Computed values

| Compound | Space group | Functional | First-neighbor distance r(Y–Mg) [Å] | First-neighbor distance r(La–Mg) [Å] | Smallest lanthanum–lanthanum separation d_min [Å] |
|---|---|---|---|---|---|
| La-Y-Mg compound La3YMg | C2/m, no. 12 | r²SCAN | 3.32 | 3.40 | 3.52 |